Computed values

orthorhombic Y₃Ni₂Ga₇ (No. 65) was studied in r²SCAN, where its electrical resistivity at 300 K equals 32 μΩ·cm.
cubic HfSn (No. 198) was studied in PBEsol+SOC, where its electrical resistivity at 300 K equals 130 μΩ·cm.